compound; space group; method; result
monoclinic CdICl; P2_1/m, no. 11; r2SCAN+rVV10; "electron mass within layers 0.32 m_e; electron density of states mass 0.33 m_e; effective density of conduction states at 300 K 4.8e+18 per cm³; distance to the next conduction band 0.46 eV; hole mass 0.76 m_e; hole mass within layers 0.58 m_e"
orthorhombic Nb2PS10; P2_12_12, no. 18; r2SCAN+rVV10; "electron mass within layers 2.3 m_e; electron density of states mass 2.1 m_e; effective density of conduction states at 300 K 7.8e+19 per cm³; distance to the next conduction band 0.00 eV; hole mass 2.9 m_e; hole mass within layers 2.0 m_e"
monoclinic C6H8ClCuN2; C2/c, no. 15; r2SCAN+rVV10; "electron mass within layers 16 m_e; electron density of states mass 13 m_e; effective density of conduction states at 300 K 1.2e+21 per cm³; distance to the next conduction band 0.00 eV; hole density of states mass 20 m_e; effective density of valence states at 300 K 2.3e+21 per cm³"
monoclinic PbSr2I6; C2/m, no. 12; r2SCAN+rVV10; "electron mass within layers 0.52 m_e; electron density of states mass 1.8 m_e; effective density of conduction states at 300 K 5.8e+19 per cm³; distance to the next conduction band 0.68 eV; hole mass 1.6 m_e; hole mass within layers 1.5 m_e"